{"formula": "monoclinic Ni3Sn4 (001)/orthorhombic scandium(III) telluride (001) stack", "xc": "r2SCAN+rVV10", "remark": "this method failed a lab check: work of separation", "work of separation W_sep [J m⁻²]": 0.884}
{"formula": "NaBa2Cr4P4", "sg": "I4mm", "xc": "r2SCAN+rVV10", "calculated density [g/cm3]": 4.59, "energy relative to the most stable decomposition products [meV atom⁻¹]": 52, "cohesive energy of the solid [eV/atom]": 3.89, "DOS(EF) [per eV per atom]": 0.52}
{"formula": "tetragonal InGaAs2 (100) [zincblende (110)]/rhombohedral Ba2BiSbO6 (11-20) interface", "xc": "r2SCAN+rVV10 with HSE06 band edges", "VBM of InGaAs2 relative to Ba2BiSbO6 [eV]": 1.18, "CBM of InGaAs2 relative to Ba2BiSbO6 [eV]": -0.96}
{"formula": "a-Hf33.33O66.67", "case": "F at an interstitial site (F_i), arithmetic mean over sites, Fermi level at EV, with respect to molecular F2", "xc": "HSE06", "remark": "this method failed its lab check; a learned potential made the glass", "formation energy in charge state 0 [eV]": -0.87, "formation energy in charge state -1 [eV]": 0.10}
{"formula": "MgTiZnIn", "sg": "Pmmm", "xc": "r²SCAN", "ρλ along the worst axis [×10⁻¹⁶ Ω m²]": 39.8}
{"formula": "Al7Ga5O17(11-2) surface", "sg": "Cm", "xc": "r²SCAN", "remark": "perhaps lowered by a distortion", "specific surface energy [J m⁻²]": 1.24}
{"formula": "Sc4IrPd2Zn", "sg": "R-3m", "xc": "r²SCAN", "L* value": 72, "CIE a*": 0.00, "CIELAB b*": 12, "colour coordinate C* (CIELAB)": 12}
{"formula": "wolframite-type scandium niobate", "sg": "P2/c", "xc": "GGA-PBEsol", "remark": "doubtful", "mh* (harmonic average over directions) [mₑ]": 2.547}
{"formula": "Al3Ge2RhZr3", "sg": "P-62m", "xc": "r²SCAN", "Vzz at the Zr nucleus [×10²¹ V/m²]": 3.19, "asymmetry parameter of the electric field gradient at Zr": 0.28, "modulus of the zirconium nuclear quadrupole coupling e²Qq/h [MHz]": 13.6, "highest Zr NQR frequency [MHz]": 4.01, "Vzz at the Al nucleus [×10²¹ V/m²]": -2.23, "asymmetry parameter of the electric field gradient at Al": 0.35}
{"formula": "Al4O8Ti", "sg": "C2/m", "case": "vacancy on the O sublattice (V_O), Wyckoff site 4i, x = 0.36, y = 0, z = 0.54", "xc": "HSE06", "remark": "further charges may be stable", "(+/2+) defect level above the top of the valence band [eV]": 3.53, "(+/2+) defect level below the bottom of the conduction band [eV]": 0.64}
{"formula": "CrAlCl6", "sg": "R-3", "xc": "HSE12s", "B0 [GPa]": 41}
{"formula": "O4PrSb", "sg": "P2_1/c", "case": "at T = 600 K", "xc": "r²SCAN", "50% thermal conductivity accumulation frequency [cm⁻¹]": 59, "90% thermal conductivity accumulation frequency [cm⁻¹]": 292}